r2SCAN+U gives Ca2CrVO6 (P21/c) a Vzz at the Ca nucleus of -1.89 ×10²¹ V/m², a η of the EFG at Ca of 0.82, a modulus of the calcium nuclear quadrupole coupling e²Qq/h of 1.86 MHz, a highest Ca NQR frequency of 0.371 MHz, a Vzz at the Cr nucleus of -0.29 ×10²¹ V/m² and a η of the EFG at Cr of 0.32.